First-principles data

Ir₂CoNiCu₂Al₆ (I4mm, No. 107) / LDA / electronic DOS in a window of about ±0.4 eV centered on the Fermi energy 0.289 states/eV per atom
Nb₂FeGa₃ (P6₃/mmc, No. 194), iron-site ruthenium, 1 of 6 replaced / MVS / electronic DOS in a window of about ±0.4 eV centered on the Fermi energy 0.563 states/eV per atom / spin polarisation near the Fermi level -30.83 % / total magnetization of the cell 11.34 μB / highest spin magnetic moment among all atomic sites 2.415 μB
LaCuHgAu (C2/m), 2 + 2 superlattice / PBEsol / electronic DOS in a window of about ±0.4 eV centered on the Fermi energy 0.561 states/eV per atom
La2Ir4CuAs3 (P-4m2), neutral As interstitial, 30-atom cell / r2SCAN+D3(BJ) / electronic DOS in a window of about ±0.4 eV centered on the Fermi energy 0.499 states/eV per atom
K2ScRuO6 (Fm-3m), Ca substituting for Sc, 1 in 4 / r2SCAN / electronic DOS in a window of about ±0.4 eV centered on the Fermi energy 0.372 states/eV per atom
ordered In₂.₅Ga₀.₅S₄ (I4̄, No. 82), -1% uniaxial deformation along [110] / r2SCAN / electronic DOS in a window of about ±0.4 eV centered on the Fermi energy 0.250 states/eV per atom / strain-induced change in total energy 0.517 meV atom⁻¹ / uniaxial normal stress (compression negative) -0.689 GPa
InSb4Te7 (P-3m1), +0.8% biaxial strain in the (0001) plane / r2SCAN+D3(BJ) / electronic DOS in a window of about ±0.4 eV centered on the Fermi energy 0.240 states/eV per atom / strain-induced change in total energy 0.992 meV atom⁻¹ / average in-plane stress (tensile positive) 0.538 GPa
Ba₂Ag₃ZnAl₄ (P4̄m2, No. 115), neutral zinc-on-aluminum antisite defect (site 2 of 3), simulation box of 40 atoms / PBEsol / electronic DOS in a window of about ±0.4 eV centered on the Fermi energy 0.632 states/eV per atom
ordered SnS₀.₂SeTe₀.₈ (P3m1, No. 156) / r2SCAN+D3(BJ) / electronic DOS in a window of about ±0.4 eV centered on the Fermi energy 0.237 states/eV per atom
SrRhZnIn (R3m, No. 160), neutral indium-on-rhodium antisite defect, simulation box of 32 atoms / HSE06 (remark: doubtful: the average over energy may be far from the value at the Fermi level itself, and can even change the other way) / electronic DOS in a window of about ±0.4 eV centered on the Fermi energy 0.456 states/eV per atom
Nb₃Ag₂ (Fmmm, No. 69) / r2SCAN+D3(BJ)-ATM / electronic DOS in a window of about ±0.4 eV centered on the Fermi energy 0.606 states/eV per atom
ScHfRuNi (F4̄3m, No. 216), ruthenium-site gold, 1 of 8 replaced / HSEsol / electronic DOS in a window of about ±0.4 eV centered on the Fermi energy 0.532 states/eV per atom
Cu₂VTe₄ (P4̄2m, No. 111) / HSEsol / electronic DOS in a window of about ±0.4 eV centered on the Fermi energy 0.514 states/eV per atom
NbMo2PtSe8 (P2/m) / rev-vdW-DF2 / electronic DOS in a window of about ±0.4 eV centered on the Fermi energy 0.647 states/eV per atom
hexagonal copper monosulfide, sulfur-site phosphorus (4-fold site), 5.56% P-doped / PBEsol / electronic DOS in a window of about ±0.4 eV centered on the Fermi energy 0.325 states/eV per atom
Zr₂TaRu₆Sn₃ (Cmmm, No. 65) / AM05 / electronic DOS in a window of about ±0.4 eV centered on the Fermi energy 0.523 states/eV per atom
GaAl₂N₂As (P3m1, No. 156), -0.75% isotropic strain within the (101̄0) plane / r2SCAN / electronic DOS in a window of about ±0.4 eV centered on the Fermi energy 0.106 states/eV per atom / strain-induced change in total energy 1.076 meV atom⁻¹ / average in-plane stress (tensile positive) -1.811 GPa
ordered GaSb₀.₅As₀.₅ (Cm, No. 8) / MS-PBEl / electronic DOS in a window of about ±0.4 eV centered on the Fermi energy 0.042 states/eV per atom
Co₂Ga₂Sn (P3̄m1, No. 164), gallium-site silicon, 25% Si-doped / WC / electronic DOS in a window of about ±0.4 eV centered on the Fermi energy 0.607 states/eV per atom
LaPtPdIn (P6̄m2, No. 187), platinum-site gold, 1 of 8 replaced / PBEsol / electronic DOS in a window of about ±0.4 eV centered on the Fermi energy 0.504 states/eV per atom
CoPt₂Ni₂ (I4mm, No. 107) / r2SCAN / electronic DOS in a window of about ±0.4 eV centered on the Fermi energy 1.021 states/eV per atom / spin polarisation near the Fermi level -65.92 % / highest spin magnetic moment among all atomic sites 2.106 μB
MnIr (Pmma, No. 51) / LDA / electronic DOS in a window of about ±0.4 eV centered on the Fermi energy 0.880 states/eV per atom / highest spin magnetic moment among all atomic sites 1.080 μB
L12 ScIr₃ / r2SCAN / electronic DOS in a window of about ±0.4 eV centered on the Fermi energy 0.889 states/eV per atom
VMo₂TaS₈ (P6̄m2, No. 187), neutral native sulfur interstitial, simulation box of 36 atoms / r2SCAN+D3(BJ) (remark: doubtful: the cells may differ in a second way, such as a distortion that only some of them made, so their differences needn't come from the stated change) / electronic DOS in a window of about ±0.4 eV centered on the Fermi energy 0.276 states/eV per atom / spin polarisation near the Fermi level -21.15 % / total magnetization of the cell 4.341 μB / highest spin magnetic moment among all atomic sites 0.995 μB
TaSn₃S₈ (P2/m, No. 10), sulfur-site selenium (site 1 of 4), 1 of 16 replaced / HSE12s / electronic DOS in a window of about ±0.4 eV centered on the Fermi energy 0.145 states/eV per atom
In₇Sn₅ (Pmm2, No. 25) / r2SCAN+SOC (remark: doubtful) / electronic DOS in a window of about ±0.4 eV centered on the Fermi energy 0.424 states/eV per atom
Rh3Ga4 (R-3m), neutral Rh vacancy (11-fold site), 28-atom cell / r2SCAN / electronic DOS in a window of about ±0.4 eV centered on the Fermi energy 0.377 states/eV per atom
EuNi₄Sb₂ (P4₂/mnm, No. 136) / PBEsol / electronic DOS in a window of about ±0.4 eV centered on the Fermi energy 1.664 states/eV per atom / spin polarisation near the Fermi level 46.67 % / Voigt–Reuss–Hill shear modulus 47.94 GPa / Young's modulus E in the Hill approximation 127.3 GPa / highest spin magnetic moment among all atomic sites 6.632 μB / relative energy E_rel (reference: R3̄m structure) 26.00 meV atom⁻¹
CdMnSn (P4/nmm, No. 129) / HSEsol (remark: not the ground state) / electronic DOS in a window of about ±0.4 eV centered on the Fermi energy 0.290 states/eV per atom / highest spin magnetic moment among all atomic sites 4.359 μB
PdAg₃Au₃In₅ (P3m1, No. 156), at the lattice parameters of PdNi₃Au₃In₅ / LDA / electronic DOS in a window of about ±0.4 eV centered on the Fermi energy 0.349 states/eV per atom
NbW3S7Te (P3m1), P substituting for S (site 4 of 7), 1 in 21 / GFN1-xTB (tight binding) / electronic DOS in a window of about ±0.4 eV centered on the Fermi energy 0.434 states/eV per atom
Nb₂MoCN₂ (P3m1, No. 156), niobium-site lead (next to 3 C and 3 N), 1 of 8 replaced / r2SCAN-L / electronic DOS in a window of about ±0.4 eV centered on the Fermi energy 0.189 states/eV per atom